Calculated properties

According to r2SCAN meta-GGA, GeSi9C4 [No. 8] has a unit cell volume of 397.5 Å³ and a number of formula units Z of 2. According to r2SCAN meta-GGA, Ca2AgIn8 [P4/mmm] has a unit cell volume of 278.4 Å³ and a number of atoms in the cell of 11. At the DFT-LDA level, SnZn3Ir4 [No. 139] shows a volume of the unit cell (Z = 2) of 222.1 Å³. At the PET-MAD-S 1.6 (machine-learned potential) level, RuTa5 [No. 123] shows a unit cell volume (Z = 1) of 103.2 Å³ and a volume per atom of 17.20 Å³. According to HSE06+D3, Bi6SeS5Te3 [No. 8] has a unit-cell volume of 885.2 Å³ and a number of formula units Z of 2. According to r2SCAN meta-GGA, CuPtBa6 [No. 163] has a unit cell volume of 821.4 Å³, a number of atoms in the cell of 16 and a volume per atom of 51.34 Å³. According to r2SCAN meta-GGA, La3PAs2 [No. 71] has a unit cell volume of 349.6 Å³, a number of atoms in the cell of 12 and a volume per atom of 29.13 Å³. According to rSCAN, CuRuW2 [No. 65] has a unit cell volume of 113.0 Å³ and a number of formula units Z of 2. At the HSE06 hybrid DFT level, Mo3Ta4 [No. 191] shows a unit cell volume of 121.4 Å³ and a number of atoms in the cell of 7. At the r2SCAN meta-GGA level, germanium diphosphide (GeP2) [No. 12] shows a volume of the unit cell of 1090 Å³ and a number of formula units Z of 16. According to PET-OMat-S (machine-learned potential), Al3GaNi4 [No. 123] has a unit cell volume of 96.73 Å³, a number of formula units Z of 1 and a volume per atom of 12.09 Å³. At the r2SCAN meta-GGA level, Pt4PdFe4 [No. 139] shows a volume of the conventional unit cell (18 atoms) of 254.9 Å³ and a volume per atom of 14.16 Å³. According to r2SCAN meta-GGA, WVZr2 [No. 166] has a cell volume (hexagonal axes, Z = 3) of 226.8 Å³. According to revTPSS, W4Al [I4/m] has a cell volume (10 atoms) of 154.3 Å³ and a volume per atom of 15.43 Å³. At the DFT (PBEsol) level, Mg4Se3S [No. 215] shows a unit cell volume (8 atoms) of 201.6 Å³ and a volume per atom of 25.19 Å³. At the r2SCAN+U level, RuCo2BaO5 [No. 8] shows a unit cell volume of 1389 Å³ and a number of atoms in the cell of 108.